Computed values

* MnCrN2 (I-42d): r2SCAN meta-GGA ε1 at 633 nm 10, ε2 at 633 nm 18
* tetragonal Ni5HfGe (P4/mmm): r2SCAN meta-GGA ε1 at 633 nm -0.70, ε2 at 633 nm 35
* La5Sb3Br (P63/mcm): r2SCAN+rVV10 ε1 at 633 nm 4.1, ε2 at 633 nm 5.7
* Ca4PtAg3 (P4/mmm): r2SCAN meta-GGA ε1 at 633 nm -12, ε2 at 633 nm 9.9
* hexagonal Hg2Nd (P6/mmm): r2SCAN meta-GGA ε1 at 633 nm -4.3, ε2 at 633 nm 20
* tetragonal Cu3PtTi8 (P4/mmm): r2SCAN meta-GGA ε1 at 633 nm -1.4, ε2 at 633 nm 31
* Sc2RuAu (P4/mmm): r2SCAN meta-GGA ε1 at 633 nm -2.6, ε2 at 633 nm 11
* rhombohedral BiAg4P10 (R3m): r2SCAN meta-GGA ε1 at 633 nm 11, ε2 at 633 nm 7.5
* cubic GaZnCuPd (F-43m): r2SCAN meta-GGA ε1 at 633 nm -9.3, ε2 at 633 nm 1.6
* BaAuF (Cmcm): r2SCAN+rVV10 ε1 at 633 nm 13, ε2 at 633 nm 3.4
* Y5ScSe6 (C2/m): r2SCAN meta-GGA ε1 at 633 nm -5.1, ε2 at 633 nm 2.5
* Au2SnGe (R-3m): r2SCAN meta-GGA ε1 at 633 nm -25, ε2 at 633 nm 21